Calculated properties

1. AuCuIn2Bi4 [P3m1]: PBEsol cell volume 214.2 Å³, number of formula units Z 1, volume per atom 26.78 Å³
2. SrNi2As2 [I4/mmm]: AM05 (remark: doubtful: it relaxed to a cell whose proportions differ from the given one's by over 8%) cell volume 171.4 Å³, number of atoms in the cell 10